DFT results

Mg2Zn3CdO6 (Cm) by SevenNet-l3i5 (machine-learned potential) → cell volume (Z = 2) 313.6 Å³
Ba4Y4Sb3As (Amm2, no. 38) by PBEsol → unit cell volume 798.1 Å³, number of formula units Z 2
MgCd2ZnSe4 (Imm2) by PET-OMat-S (machine-learned potential) → cell volume 881.0 Å³, number of formula units Z 4
Mg2SnTiO6 (Pmm2, no. 25) by SevenNet-l3i5+D3(BJ) (machine-learned potential) → volume of the conventional unit cell (Z = 1) 132.3 Å³, volume per atom 13.23 Å³
GaBAsSb (Pmm2, no. 25) by PBE → unit cell volume 84.35 Å³, number of formula units Z 1
NbNi (P4/mmm, no. 123) by SOGGA11 → cell volume V 29.11 Å³, number of atoms in the cell 2
BaMg2Ga2N4 (P4/m, no. 83) by r2SCANh → volume of the unit cell (18 atoms) 238.7 Å³, volume per atom 13.26 Å³
CsCdAs (P4/nmm, no. 129) by r2SCAN+rVV10 → cell volume 185.2 Å³, number of formula units Z 2